According to r2SCAN+rVV10, orthorhombic LiPbLaSe3 [No. 44] has a volume of the conventional unit cell (12 atoms) of 325.6 Å³.
According to HSE06, cubic lithium zinc antimonide has a conventional cell volume (12 atoms) of 257.8 Å³ and a volume per atom of 21.48 Å³.
According to PBE, CsNi5InSe2 [P4/mmm] has a cell volume V (9 atoms) of 164.2 Å³ and a volume per atom of 18.25 Å³.
According to PBEsol, cubic Mg2SnSe4 [No. 227] has a unit cell volume (Z = 8) of 1374 Å³.